Simulation summary

Calculations on monoclinic MoWO₅ (space group C2/c) with PBEsol+DMFT yield a coefficient of the T-linear term in the electronic heat capacity of 8.505 mJ/(mol K²).
Calculations on rhombohedral ZnF₃ (space group R3̄c) with DFT-r2SCAN yield a phonon entropy Sph(50 K) of 6.8 J/(mol K), a phonon entropy Sph(100 K) of 27.6 J/(mol K), a phonon entropy Sph(200 K) of 70.0 J/(mol K), a phonon entropy Sph(298 K) of 102.4 J/(mol K), a phonon entropy Sph(600 K) of 167.2 J/(mol K) and a phonon entropy Sph(1000 K) of 216.8 J/(mol K).
Calculations on YRh3Si2 (space group Imma) with DFT-r2SCAN yield a constant-volume heat capacity (Cv, 50 K) of 33.6 J/(mol K), a constant-volume heat capacity (Cv, 100 K) of 77.4 J/(mol K), a constant-volume heat capacity (Cv, 200 K) of 119.4 J/(mol K), a constant-volume heat capacity (Cv, 298 K) of 134.4 J/(mol K), a constant-volume heat capacity (Cv, 600 K) of 145.2 J/(mol K) and a constant-volume heat capacity (Cv, 1000 K) of 148.2 J/(mol K).
Calculations on CaCuSi2 (space group Cmcm) with DFT-r2SCAN yield an E_above_hull of 39 meV per atom, a cohesive energy Ec of 4.25 eV atom⁻¹, an electronic density of states at the Fermi level N(EF) of 0.26 per eV per atom, an unrenormalized Sommerfeld coefficient γ0 of 2.44 mJ/(mol K²) and a mass density of 3.80 g/cm3.
Calculations on CrNi6Rh2 (space group C2/m) with DFT-r2SCAN yield an E_above_hull of 59 meV per atom, a cohesive energy Ec of 4.69 eV atom⁻¹, an electronic density of states at the Fermi level N(EF) of 1.20 per eV per atom, an unrenormalized Sommerfeld coefficient γ0 of 25.38 mJ/(mol K²) and a mass density of 9.68 g/cm3.
Calculations on tetragonal YRuIrGa₂ (space group I4̄m2) with DFT-r2SCAN yield an E_above_hull of 59 meV per atom, a cohesive energy Ec of 5.29 eV atom⁻¹, an electronic density of states at the Fermi level N(EF) of 0.24 per eV per atom, an unrenormalized Sommerfeld coefficient γ0 of 2.85 mJ/(mol K²), a mass density of 9.72 g/cm3 and a DFT+SOC formation energy of -0.638 eV atom⁻¹.
With r2SCAN+U, we obtain for cubic ZnMo₂O₄ (space group Fd3̄m) a constant-volume heat capacity (Cv, 50 K) of 18.2 J/(mol K), a constant-volume heat capacity (Cv, 100 K) of 51.8 J/(mol K), a constant-volume heat capacity (Cv, 200 K) of 105.7 J/(mol K), a constant-volume heat capacity (Cv, 298 K) of 134.4 J/(mol K), a constant-volume heat capacity (Cv, 600 K) of 162.4 J/(mol K) and a constant-volume heat capacity (Cv, 1000 K) of 170.1 J/(mol K).
With DFT-r2SCAN, we obtain for hexagonal Zr₂Fe₃Si (space group P6₃/mmc) a constant-volume heat capacity (Cv, 50 K) of 20.4 J/(mol K), a constant-volume heat capacity (Cv, 100 K) of 73.2 J/(mol K), a constant-volume heat capacity (Cv, 200 K) of 121.8 J/(mol K), a constant-volume heat capacity (Cv, 298 K) of 135.6 J/(mol K), a constant-volume heat capacity (Cv, 600 K) of 145.8 J/(mol K) and a constant-volume heat capacity (Cv, 1000 K) of 148.2 J/(mol K).
Calculations on orthorhombic V₃Rh₃Pt₂ (space group Immm) with DFT-r2SCAN yield an E_above_hull of 84 meV per atom, a cohesive energy Ec of 5.68 eV atom⁻¹, an electronic density of states at the Fermi level N(EF) of 0.65 per eV per atom, an unrenormalized Sommerfeld coefficient γ0 of 12.32 mJ/(mol K²), a mass density of 12.74 g/cm3 and a DFT+SOC formation energy of -0.464 eV atom⁻¹.
Calculations on monoclinic nickel tungsten oxide (NiWO4) with r2SCAN+U yield a phonon entropy Sph(50 K) of 5.4 J/(mol K), a phonon entropy Sph(100 K) of 23.4 J/(mol K), a phonon entropy Sph(200 K) of 67.2 J/(mol K), a phonon entropy Sph(298 K) of 106.2 J/(mol K), a phonon entropy Sph(600 K) of 193.8 J/(mol K) and a phonon entropy Sph(1000 K) of 265.8 J/(mol K). When it is measured, the standard entropy is 118 J/(mol K) (monoclinic, 298 K).
With a learned potential, harmonic, at constant volume, without any electrons' part, on a structure that the potential relaxed and DFT didn't, we obtain for monoclinic Al₂Si₂O₇ (space group C2/c) a MLIP harmonic CV(298 K) of 164 J/(mol K).
Calculations on monoclinic ordered Hf₀.₅Ti₂.₅C₂ (space group C2/m) with DFT-r2SCAN yield an E_above_hull of 94 meV per atom, a cohesive energy Ec of 6.84 eV atom⁻¹, an electronic density of states at the Fermi level N(EF) of 0.57 per eV per atom, an unrenormalized Sommerfeld coefficient γ0 of 6.70 mJ/(mol K²), a mass density of 6.10 g/cm3 and a DFT+SOC formation energy of -0.814 eV atom⁻¹.
Calculations on SrBe2PAs (space group I4mm) with PET-OMAD-S (machine-learned potential) yield a minimum optical phonon frequency ω_min at the Γ point (imaginary modes negative) of 100.0 1/cm, a mean linear thermal expansivity at 300 K of 11.13 10⁻⁶/K, a linear thermal expansivity normal to the c-axis at 300 K of 22.69 10⁻⁶/K, a c-axis coefficient of thermal expansion (CTE) at 300 K of -12.00 10⁻⁶/K, a Grüneisen γ(300 K) of 1.161 and an isobaric heat capacity Cp at T = 300 K of 107.60 J/(mol K).
Calculations on rhombohedral Ca₄ZrNb₃N₈ (space group R3̄m) with DFT-r2SCAN yield an E_above_hull of 22 meV per atom, a cohesive energy Ec of 5.95 eV atom⁻¹, an electronic density of states at the Fermi level N(EF) of 0.31 per eV per atom, an unrenormalized Sommerfeld coefficient γ0 of 11.5 mJ/(mol K²) and a mass density of 5.39 g/cm3.
With DFT-r2SCAN, we obtain for orthorhombic ErNiC₂ (space group Amm2) an E_above_hull of 0.0 meV per atom, an electronic density of states at the Fermi level N(EF) of 0.24 per eV per atom, an unrenormalized Sommerfeld coefficient γ0 of 2.32 mJ/(mol K²) and a mass density of 8.86 g/cm3.
Calculations on orthorhombic VWMoGe₆(100) surface (space group Fmm2) (4.6 Å film) with PBEsol+DMFT yield a coefficient of the T-linear term in the electronic heat capacity of 14.895 mJ/(mol K²).